DFT results

As measured, Ni0.75Pt0.25 (alloy) has a saturation moment per atom of 0.44 μB. According to r2SCAN meta-GGA, orthorhombic Ni3Pt (space group Pmmn, No. 59) has a total magnetic moment per atom of 0.70 Bohr magnetons per atom.
At the the study of doping limits (r²SCAN, against HSE06's band edges) level, hexagonal Hf3Si21N32 (space group P-6, No. 174) shows a Fermi-level limit for hole doping, measured upward from the top of the valence band of 0.81 eV and an n-type doping limit below the CBM of -0.46 eV.